First-principles data

Formula  Symmetry  System  Method  Remark  Result
Ba₂Bi₂O₂TeS₂  C2/m, no. 12  -  HSE06  -  mass density 6.095 g cm⁻³; mean nearest-neighbour distance 2.461 angstrom; lattice constant a 13.67 angstrom; unit-cell edge length b 4.147 angstrom; lattice parameter c 10.46 angstrom; angle between the a and c axes of the conventional cell 122.6 deg
CaPO₃  P2₁/c, no. 14  -  r²SCAN  -  heat capacity per unit mass at constant volume and 298 K 0.726 J/(g K)
C₁₁H₂₄Cl₆Ga₂Te₂  P-1, no. 2  -  r2SCAN+D3(BJ)-ATM  doubtful: the cell isn't fully relaxed  theoretical E_g (direct) 4.292 eV
Ag₂MgScF₇  Imm2, no. 44  free carriers (electrons)  r2SCAN + SOC  -  absolute Seebeck coefficient S(T = 900 K) at doping level N = 1e+18 cm⁻³ -573 μV/K; absolute Seebeck coefficient S(T = 900 K) at doping level N = 1e+19 cm⁻³ -376 μV/K; absolute Seebeck coefficient S(T = 900 K) at doping level N = 1e+20 cm⁻³ -188 μV/K
Hg2CdZnSeS3  Cm  -  QSGW with the vertex  -  fundamental gap from vertex-corrected quasiparticle self-consistent GW 1.51 eV; minimum direct band gap from QSGW with vertex corrections 1.51 eV
Sr3Ru4Sn4  I-43m  -  r²SCAN  -  unscreened free-carrier plasma energy ħω_p 2.11 eV; energy of the lowest plasmon mode 12.11 eV; plasmonic FOM (−Re ε/Im ε) at 633 nm 0.00; opaque-surface solar absorptance α_sol 50 %; light transmittance τ_v of a 10 nm layer 36 %; average imaginary part of the interband relative permittivity (800–2500 nm) 28
V₇Sb₃O₂₄  P1, no. 1  -  r2SCAN+U  -  ΔE_hull 0.0 meV atom⁻¹; mass density 3.44 g cm⁻³; formation energy E_f calculated with spin–orbit coupling (SOC) -2.120 eV per atom
Li6FeV(CO3)2(PO4)2  Pm  -  r2SCAN+U  -  ΔE_hull 71 meV atom⁻¹; mass density 2.86 g cm⁻³
BiInTe₃  P2₁/m, no. 11  -  r2SCAN+rVV10  -  absolute value of eQV_zz/h at the indium nucleus 174 MHz; highest-frequency In NQR line 28.8 MHz
CoPtCrO₆  C2/c, no. 15  -  r2SCAN+U  -  magnetization 0.38 T; spin polarization P at the Fermi energy -100 %
Al₃P₂Sb  Imm2, no. 44  -  PET-OMAD-S (machine-learned potential)  -  Θ_D (elastic) 395.5 K
Au₃In contact to SiGe (110)  -  -  r²SCAN  -  interface energy per unit area 0.39 J m-2
MgHg2S3  Imm2  (100) surface, ending in MgHg2S3 over MgHg2S3  r2SCAN+rVV10  -  mean in-plane tensile surface stress 0.2 N/m
Be₂Si₂PAs₃  C2, no. 5  -  PBEsol  doubtful  static dielectric constant 12
MgHf₃Ir₄  R-3m, no. 166  -  r²SCAN  -  DOS at the Fermi level 0.66 per eV per atom
K₂YbBe₂F₈  R-3m, no. 166  -  r²SCAN  -  DOS effective mass m_d* of the conduction band 0.56 m0; electron effective density of states (Nc) at 300 K 1e+19 per cm³; energy separation between the two highest valence bands 0.00 eV
GaAlF₆  R-3, no. 148  native F interstitial  HSE06  -  trap level E_t − E_v (1+/0) 1.12 eV; donor ionization energy (1+/0) 7.80 eV; acceptor ionization energy (0/1−) 4.16 eV; trap depth E_c − E_t (0/1−) 4.77 eV
VCr₃B₂  Fmm2, no. 42  -  LDA  -  average volume per atom 9 Å^3/atom
SrLaAgTe₃  C2/m, no. 12  -  r2SCAN + SOC  -  spin-orbit-induced spin splitting in the valence band 0.00 meV; VB spin-splitting coefficient α 0.00 eV Å; spin splitting of the conduction band 0.00 meV; conduction-band spin-splitting coefficient α 0.00 eV Å
lithium indium double molybdate  C2/c, no. 15  -  r²SCAN  -  electron m* at 18° relative to the a axis 2.0 m0; electron effective mass along b 6.0 m0; electron m* at 18° relative to the a–b plane normal 9.8 m0
ScNiAl(10-10) surface  P-62m, no. 189  film 11.8 angstroms in thickness  r²SCAN  -  electron work function 3.5 eV
Rb₂NaFeBr₆  Fm-3m, no. 225  -  PBEsol  not the ground state; without LO-TO splitting  highest phonon wavenumber at q = 0 (without LO–TO splitting) 183 cm⁻¹
R-3c InF3(01-12) on P-3m1 Mg3Nb6O11(0001)  -  -  r2SCAN+rVV10  -  interfacial work of separation 2.13 J m-2; shortest nearest-neighbour distance across the interface 1.93 angstrom
ScMgPdCu  F-43m, no. 216  -  r²SCAN  metallic, and in good metals electrons carry most of the heat  Wiedemann–Franz estimate of κ_e at T = 300 K 62 W/mK; ratio of bulk to shear moduli (K/G) 2.74; longitudinal sound velocity 4.95 km/s; shear sound velocity 2.45 km/s; average sound speed v_avg 2.75 km/s; θ_D 322 K; κ_ph,min 0.85 W/mK
BaRh₂Sb  R-3m, no. 166  -  r2SCAN+rVV10  -  Ba-site V_zz -18.3 ×10²¹ V/m²; barium electric field gradient (EFG) asymmetry parameter 0.00; absolute value of eQV_zz/h at the barium nucleus 105 MHz; highest-frequency Ba NQR line 52.3 MHz; Rh-site V_zz 5.42 ×10²¹ V/m²; rhodium electric field gradient (EFG) asymmetry parameter 0.00
Cu₁₂GeSi₃  P4/mmm, no. 123  -  r²SCAN  -  optical absorption per unit volume of a small spherical particle in water between 400 and 700 nm 27 μm²/μm³; optical absorption per unit volume of a small spherical particle in water between 700 and 1350 nm 2.5 μm²/μm³
Eu4NiTi3O12  P-1  -  r2SCAN+U  -  magnetization 1.19 T; spin polarization P at the Fermi energy 100 %
La₅Ni₂  C2/c, no. 15  -  r²SCAN  -  average net Bader charge per La atom 0.68 e; average net Bader charge per Ni atom -1.69 e
YCoGe  P4/nmm  no spin  r²SCAN  -  mass density 6.78 g cm⁻³; cohesive energy E_c 4.85 eV per atom; total DOS at the Fermi energy 0.712 per eV per atom
HgMoSe₂  R3m, no. 160  -  r2SCAN+rVV10  -  incompressibility 43 GPa
HfZr₂InB  P4/mmm, no. 123  -  r²SCAN  -  modulus of rigidity 88.0 GPa; modulus of elasticity in tension 213 GPa; Poisson coefficient 0.21; mass density 8.12 g cm⁻³; bulk modulus 123 GPa; universal anisotropy index A^U 0.23
orthorhombic NiFe₂O₄ (011) [spinel (111)]/hexagonal WSe₂ (0001) heterojunction  -  -  r2SCAN+rVV10 with HSE06 band edges  -  ΔE_v (NiFe₂O₄ relative to WSe₂) -1.64 eV; ΔE_c (NiFe₂O₄ relative to WSe₂) -0.539 eV